Within r2SCAN, Ca3Ag4Zn2 [C2/m] is found to have a second-order elastic constant C11 of 69.5 GPa, a second-order elastic constant C12 of 47.0 GPa, a second-order elastic constant C13 of 33.7 GPa, a second-order elastic constant C22 of 88.8 GPa, a second-order elastic constant C23 of 44.3 GPa and a second-order elastic constant C33 of 71.6 GPa. Within r2SCAN+rVV10, AgIn2AsTe2 [I-4m2] is found to have a hole effective mass in the ab plane of 0.38 m0 and a hole mass parallel to the c-axis of 0.60 m0.